Simulation summary

According to r2SCAN meta-GGA, Ni5PtAl6 in Cmmm has a mean Bader charge (Ni) of -1.69 e, a mean Bader charge (Pt) of -3.03 e and a mean Bader charge (Al) of 1.91 e.
At the HSE06 hybrid DFT level, monoclinic CoFe23SbS47 in Pm, No. 6 shows a calculated band gap of 1.92 eV.
According to HSE06 hybrid DFT, HoCuGe in P63mc (remark: 4f levels left out) has a calculated band gap of 0.00 eV.
At the r2SCAN+rVV10 with HSE06 band edges level, I-42d AgAlTe2(110) on I-42d AgInSe2(110) (remark: not checked against measurements) shows a valence offset (film less substrate) of 0.35 eV and a conduction offset (film less substrate) of 1.43 eV.
At the r2SCAN meta-GGA level, rhombohedral AgAu4Zn10 in R-3m, No. 166 shows a states at the Fermi level of 0.30 per eV per atom.
At the r2SCAN+rVV10 level, tetragonal Ag3GeTe4 in I-42m, No. 121 shows a permittivity at 633 nm (ε1) of 2.9 and a permittivity at 633 nm (ε2) of 5.2.
At the r2SCAN meta-GGA level, hexagonal Nb4AuC2Sb in P-6m2, No. 187 shows a states at Fermi level with spin-orbit coupling of 0.36 per eV per atom.
At the r2SCAN meta-GGA level, hexagonal WMoB4 in P-6m2, No. 187 (non-spin-polarized) shows a volume of 9.5 Å³ per atom.
At the r2SCAN+rVV10 with HSE06 band edges level, Fm-3m HfN(100) on Fm-3m CaSe(100) (remark: this method failed a lab check: a barrier's change between two metals on one substrate) shows an electron barrier of 0.154 eV and a hole barrier of 2.69 eV.
At the SevenNet-l3i5 (machine-learned potential) level, NiGe4 in P3121 shows an elastic constant C44 of 21.95 GPa, a Poisson's ratio (Hill average) of 0.395, a longitudinal speed of sound in a polycrystal of 4.027 km/s, a transverse speed of sound in a polycrystal of 1.678 km/s and an elastic Debye temperature of 219.8 K.
At the r2SCAN+rVV10 level, C8H8CdN4S2 in C2/c shows a mean Bader basin volume (Cd) of 15.5 Å³, a mean Bader basin volume (C) of 11.0 Å³, a mean Bader basin volume (N) of 16.5 Å³, a mean Bader basin volume (H) of 5.1 Å³ and a mean Bader basin volume (S) of 30.7 Å³.
According to r2SCAN meta-GGA, neutral antisite vanadium on the Ti sublattice in monoclinic BaTiV2O8 in C2/m, No. 12 (48-site supercell) has a net spin moment of the cell of 1 μB and a largest spin moment on one atom of 0.799 μB.
According to rMGGAC, tetragonal Au2InBi in P4/mmm, No. 123 (under uniaxial strain of -1.5% in the [100] direction) has a calculated band gap of 0.00 eV.
In experiments on KNbO3 (Amm2), the refractive index is 2.23. At the HSE06+BSE level, tetragonal perovskite potassium niobate shows a binding energy of the lowest direct exciton of 0.489 eV, an energy of the lowest bright exciton of 3.402 eV and a refractive index at 589 nm with excitons of 2.387.
According to r2SCAN+rVV10 with HSE06 band edges, O at the Sb position in tetragonal KCdSb in P4/nmm, No. 129 (growth conditions most conducive to defect formation) has a formation energy with Fermi level in mid gap of 1.70 eV.
At the r2SCAN meta-GGA level, triclinic Hf3Ni7 in P-1, No. 2 shows a states at the Fermi level per eV per atom of its element (Hf 5d) of 0.60 and a states at the Fermi level per eV per atom of its element (Ni 3d) of 0.44.
At the MACE-MPA-0+D3(BJ) (machine-learned potential) level, Mg2Cu3SbO6 in R-3c shows a bulk modulus of 106 GPa.
At the HSE06 hybrid DFT level, an orthorhombic Ba(NO3)Cl(101) slab in Pnma, No. 62 (top layer 3 O, then Ba, from the bulk band edges) shows a surface ionization energy of 7.60 eV.
According to r2SCAN+U+rVV10 shifted to the HSE06 gap, tetragonal Tl2VCl5F in I4mm, No. 107 has a calculated onset above band gap of 0.41 eV, an onset of direct absorption at 10 per μm of 2.82 eV, a direct absorption at 589 nm of 0.00 per μm and an efficiency of an ideal solar cell 0.5 μm thick by direct absorption of 12.4 %.
According to r2SCAN + SOC, trigonal AgNb(AsO4)2 in P-3m1, No. 164 has a valence spin splitting of 0.00 meV, a valence spin splitting coefficient α of 0.00 eV Å, a conduction spin splitting of 0.00 meV and a conduction spin splitting coefficient α of 0.00 eV Å.
According to r2SCAN meta-GGA, tetragonal B2AsP in I-42d, No. 122 (at T = 300 K) has a cubic forces at classical thermal displacements percent of harmonic of 11, a four phonon percent of heat carrying phonons scattering of 3 and a tunnelling percent of conductivity of 0.00.
At the r2SCAN meta-GGA level, tetragonal VCr4Mn5 in P4/mmm, No. 123 shows an interband ε2 (0.5 eV) of 15, an interband ε2 (0.75 eV) of 6.9, an interband ε2 (1 eV) of 8.2, an interband ε2 (1.25 eV) of 13, an interband ε2 (1.5 eV) of 17 and an interband ε2 (2 eV) of 13.
According to r2SCAN + SOC, rhombohedral LaAuTeS in R-3m, No. 166 (remark: The undoped crystal's own electrons and holes change the coefficient by 10 μV/K or more up to 10¹⁹ per cm³ at 300 K, up to 10²⁰ at 600 K and up to 10²⁰ at 900 K, and the second set's often at heavier doping and lower temperature too. Those values, of which some even have their sign reversed, hang on the gap, and on giving electrons and holes the same relaxation time. r2SCAN can close a real gap) has a undoped Seebeck coefficient (a, 300 K) of -33 μV/K, a undoped Seebeck coefficient (a, 600 K) of -42 μV/K, a undoped Seebeck coefficient (a, 900 K) of -32 μV/K, a undoped Seebeck coefficient (c, 300 K) of -9 μV/K, a undoped Seebeck coefficient (c, 600 K) of -28 μV/K and a undoped Seebeck coefficient (c, 900 K) of -57 μV/K.
According to r2SCAN meta-GGA, monoclinic Cd4ZnHgSe5Te in Cm, No. 8 (under uniaxial strain of -1.5% in the [001] direction) has a calculated band gap of 0.56 eV.